Computed values

| formula | symmetry | method | band center of the strongest IR absorption [cm^-1] | highest infrared intensity among the vibrational modes [km/mol] | total infrared intensity [km/mol] | highest longitudinal-optic (LO) polar mode frequency [cm^-1] |
|---|---|---|---|---|---|---|
| SmZrF7 | P21, #4 | DFT-r2SCAN | 493 | 778 | 3537 | 635 |
| wurtzite-stannite copper cadmium germanium sulfide | - | DFT-r2SCAN | 365 | 257 | 1615 | 396 |
| Tl4CdV5O15Cl | P4, #75 | DFT-r2SCAN | 693 | 8922 | 26646 | 1055 |
| Ca6Te5 | C2/m, #12 | r2SCAN+rVV10 and r2SCAN | 181 | 551 | 2792 | 211 |
| RbPbPS4 | P212121 | r2SCAN+rVV10 and r2SCAN | 544 | 432 | 2142 | 587 |
| TaSbF10 | P-1 | r2SCAN+rVV10 and r2SCAN | 655 | 461 | 2620 | 773 |
| cubic K2Sn2O3 | - | DFT-r2SCAN | 531 | 2897 | 5159 | 701 |
| LiGaSi | F-43m, #216 | DFT-r2SCAN | 326 | 473 | 759 | 349 |
| Rb2NiF6 | Fm-3m | r2SCAN+U | 646 | 738 | 963 | 675 |
| LiCuVO4 (lithium copper vanadate) | Imma, #74 | r2SCAN and HSE06 | 631 | 2112 | 5464 | 963 |
| BaMoOF4 | Pbcm | r2SCAN+U and HSE06 | 651 | 724 | 2673 | 701 |
| V2O4F | Cc | r2SCAN+U and HSE06 | 859 | 2230 | 8995 | 1044 |
| SnC2O4 (stannous oxalate) | C2/c, #15 | r2SCAN+rVV10 and r2SCAN | 1612 | 1712 | 4617 | 1720 |
| hexagonal BiPO4 | P3121 | DFT-r2SCAN | 974 | 2279 | 6117 | 1136 |
| MgZnGeO4 | P4122, #91 | DFT-r2SCAN | 469 | 1338 | 4339 | 738 |
| MgGa2Te4 | I-42m, #121 | r2SCAN+rVV10 and r2SCAN | 180 | 556 | 1357 | 273 |
| BaAgInF6 | P312 | DFT-r2SCAN | 433 | 513 | 1817 | 484 |
| Rb2NaMoF6 | Fm-3m, #225 | r2SCAN+U and HSE06 | 473 | 1171 | 1790 | 537 |
| ThSe2 (thorium diselenide) | Pnma, #62 | r2SCAN+rVV10 and r2SCAN | 105 | 276 | 1030 | 231 |
| CsReOF6 | P21/c | DFT-r2SCAN | 591 | 400 | 1741 | 1052 |
| Sm3NiAlS7 | P63, #173 | r2SCAN and HSE06 | 210 | 981 | 5499 | 498 |
| SnF4 | I41/amd | DFT-r2SCAN | 499 | 538 | 1178 | 597 |
| PbAl2O4 (lead aluminate) | Ama2, #40 | DFT-r2SCAN | 805 | 597 | 5010 | 950 |
| Dy2Se3 | Pnma | DFT-r2SCAN | 142 | 341 | 1333 | 211 |